## V3TaN in Pm-3m
LDA results
unit cell volume: 60.60 Å³
number of formula units Z: 1

## Sr3W2O9 in R-3m
r2SCAN results
unit cell volume (hexagonal axes, 42 atoms): 539.3 Å³

## delafossite AlCuO2 in R-3m
r²SCAN+rVV10 results
unit cell volume (hexagonal axes, 12 atoms): 117.8 Å³

## CrWO6 in Amm2
vdW-DF-cx results
unit cell volume (Z = 2): 214.4 Å³

## SrCaZn3Se5 in P213
r²SCAN+rVV10 results
unit cell volume: 1018 Å³
number of formula units Z: 4

## Ti2NbRh2Al5 in P4/mbm
r2SCAN results
unit cell volume: 312.8 Å³
number of formula units Z: 2

## Si4TeSe7 in P2
r2SCAN results
unit cell volume: 330.5 Å³
number of formula units Z: 1

## BaIn3Al in I4mm
r2SCAN results
unit cell volume: 283.6 Å³
number of atoms in the cell: 10
volume per atom: 28.36 Å³

## Co2Fe2Mn in Fmmm
MEAM (force field) results
unit cell volume (Z = 4): 231.2 Å³

## C in Fd-3m
Tersoff (force field) results
unit cell volume: 45.33 Å³
number of atoms in the cell: 8

## ZnPtAuHf in F-43m
PBEsol results
unit cell volume (Z = 4): 265.7 Å³

## U2Fe3Ge in P63/mmc
MACE-MPA-0 (machine-learned potential) results
unit cell volume (12 atoms): 179.0 Å³
volume per atom: 14.91 Å³